Simulation summary

At the r2SCAN+U+rVV10 level, AgMnBrCl$_6$ in C2, monoclinic shows a mean Bader atomic volume of silver of 16.7 Å^3, a mean Bader atomic volume of manganese of 9.5 Å^3, a mean Bader atomic volume of bromine of 33.5 Å^3 and a mean Bader atomic volume of chlorine of 28.4 Å^3.

At the r2SCAN+U level, Li$_4$Ni$_3$Mn$_3$Te$_2$O$_{16}$ in Cm, monoclinic shows an energy above hull (E$_{hull}$) of 11 meV atom⁻¹, a crystal density of 5.11 g/cm³ and a formation energy E$_f$ calculated with spin–orbit coupling (SOC) of -1.726 eV atom⁻¹.

According to DFT-r2SCAN, CdZnSn$_2$O$_6$ in Pmc2$_1$, orthorhombic has an elastic shear modulus of 79 GPa and a modulus of elasticity of 207 GPa.

According to r2SCAN+rVV10, C14H8Cl2 in P-1 has an energy above hull (E$_{hull}$) of 172 meV atom⁻¹, an energy of cohesion of 5.40 eV atom⁻¹ and a crystal density of 1.64 g/cm³.